DFT results

Ga1 S3 Sc1 (P6<sub>1</sub>) / r2SCAN, at 300 K with vibrations / mean atomic volume at T = 300 K (r²SCAN, lattice vibrations included) 24.07 Å^3/atom
ε-CoSi / r2SCAN, at 300 K with vibrations / mean atomic volume at T = 300 K (r²SCAN, lattice vibrations included) 10.64 Å^3/atom